Task: estimate the r2SCAN result for Ba2CmIrO6 in Fm-3m, No. 225.
Answer: formation energy relative to the convex hull 0.0 meV/atom, cohesive energy 5.73 eV per atom, total density of states (TDOS) at EF 0.32 per eV per atom, Sommerfeld constant without mass enhancement 0.91 ×10⁻⁴ k_B/K per atom, mass density 8.90 g/cm3 and total magnetic moment 5 μB per formula unit